{"formula": "ferroelectric orthorhombic hafnium oxide", "case": "V(O)–V(O) pair", "xc": "HSE", "binding energy of the complex (energy released on pairing) for Fermi level at the host's own trapped hole's level [eV]": -0.15, "binding energy of the complex (energy released on pairing) for E_F at midgap [eV]": -0.15, "binding energy of the complex (energy released on pairing) for neutral defects [eV]": 0.07}
{"formula": "gallium nitride", "case": "Li(Ga)–F(N) pair", "xc": "HSE", "binding energy of the complex (energy released on pairing) for E_F at the VBM [eV]": 1.39, "binding energy of the complex (energy released on pairing) for E_F at midgap [eV]": 2.88, "binding energy of the complex (energy released on pairing) for E_F at the CBM [eV]": 1.85, "binding energy of the complex (energy released on pairing) for neutral defects [eV]": 6.49}
{"formula": "monoclinic gallium oxide", "case": "S(O)–Ge(Ga) pair", "xc": "PBE0", "binding energy of the complex (energy released on pairing) for (Ge(Ga)-S(O))^+3 formed from Ge(Ga)^+1 + S(O)^+2 [eV]": -0.99, "binding energy of the complex (energy released on pairing) for (Ge(Ga)-S(O))^+1 formed from Ge(Ga)^+1 + S(O)^0 [eV]": -0.15}
{"formula": "HZO", "sg": "Pc", "case": "V(Zr)–W(Hf) pair, an ordered alloy", "xc": "r²SCAN", "remark": "v_Zr can rearrange into a lower defect; a level of W_Hf–v_Zr may be missing", "binding energy of the complex (energy released on pairing) for (W(Hf)-V(Zr))^0 formed from W(Hf)^+2 + V(Zr)^-2 [eV]": 1.15, "binding energy of the complex (energy released on pairing) for (W(Hf)-V(Zr))^-2 formed from W(Hf)^+2 + V(Zr)^-4 [eV]": 1.74, "binding energy of the complex (energy released on pairing) for (W(Hf)-V(Zr))^-3 formed from W(Hf)^+1 + V(Zr)^-4 [eV]": 1.16, "binding energy of the complex (energy released on pairing) for (W(Hf)-V(Zr))^-4 formed from W(Hf)^0 + V(Zr)^-4 [eV]": 0.23}
{"formula": "A-type lanthanum oxide", "case": "Y(La)–N(O) pair", "xc": "PBE0", "remark": "the host may rearrange around N_O–Y_La(+5); N_O–Y_La(+5) may not be converged; the host may rearrange around N_O(+5); N_O(+5) may not be converged", "binding energy of the complex (energy released on pairing) for (N(O)-Y(La))^+5 formed from N(O)^+5 + Y(La)^0 [eV]": 0.66}